r2SCAN+rVV10 run on TeClF3 [P41] finished: distance to the convex hull = 50 meV atom⁻¹, crystal binding energy relative to isolated atoms = 3.15 eV atom⁻¹, volumetric mass density = 3.35 g/cm3, formation energy per atom including spin-orbit coupling = -1.841 eV atom⁻¹